Simulation summary

## RhAg₂SiSe₅ (P2₁/m, #11)
PET-MAD, harmonic, at constant volume, on a structure that the potential relaxed and DFT didn't results
lattice specific heat Cv at 298 K (harmonic phonons, ML potential): 209.7 J/(mol K)

## Sc₅Si₃ (P6₃/mcm, #193), element: Sc
a learned potential, harmonic, at constant volume, without any electrons' part, on a structure that the potential relaxed and DFT didn't results
lattice specific heat Cv at 298 K (harmonic phonons, ML potential): 179.2 J/(mol K)

## CaLaNiNbO6 (P-1)
a learned potential, harmonic, at constant volume, without any electrons' part, on a structure that the potential relaxed and DFT didn't results
lattice specific heat Cv at 298 K (harmonic phonons, ML potential): 197 J/(mol K)

## HfInAuO₅ (P1, #1)
PET-MAD, harmonic, at constant volume, on a structure that the potential relaxed and DFT didn't results
lattice specific heat Cv at 298 K (harmonic phonons, ML potential): 154.4 J/(mol K)

## Fe₆SrSb (P-1, #2)
PET-OMat, harmonic, at constant volume, on a structure that the potential relaxed and DFT didn't results
lattice specific heat Cv at 298 K (harmonic phonons, ML potential): 185.6 J/(mol K)

## Nb₃Hf₅ (Immm, #71)
a learned potential, harmonic, at constant volume, without any electrons' part, on a structure that the potential relaxed and DFT didn't results
lattice specific heat Cv at 298 K (harmonic phonons, ML potential): 194.4 J/(mol K)

## InCoF₇ (Pnma, #62)
PET-MAD, harmonic, at constant volume, on a structure that the potential relaxed and DFT didn't results
lattice specific heat Cv at 298 K (harmonic phonons, ML potential): 180.0 J/(mol K)

## ScNi₂ErO₅ (P-1, #2)
PET-OMat, harmonic, at constant volume, on a structure that the potential relaxed and DFT didn't results
lattice specific heat Cv at 298 K (harmonic phonons, ML potential): 181.8 J/(mol K)

## InYBa₃Sb₄ (Pnma, #62)
PET-MAD, harmonic, at constant volume, on a structure that the potential relaxed and DFT didn't results
lattice specific heat Cv at 298 K (harmonic phonons, ML potential): 220.5 J/(mol K)

## PtMgLa₂Se₅ (Pnma, #62)
PET-MAD, harmonic, at constant volume, on a structure that the potential relaxed and DFT didn't results
lattice specific heat Cv at 298 K (harmonic phonons, ML potential): 216.0 J/(mol K)

## Lu₂B₄O₉ (P-1, #2)
a learned potential, harmonic, at constant volume, without any electrons' part, on a structure that the potential relaxed and DFT didn't results
lattice specific heat Cv at 298 K (harmonic phonons, ML potential): 208 J/(mol K)

## ZnHg₂O₃ (Pc, #7)
PET-MAD, harmonic, at constant volume, on a structure that the potential relaxed and DFT didn't results
lattice specific heat Cv at 298 K (harmonic phonons, ML potential): 126.0 J/(mol K)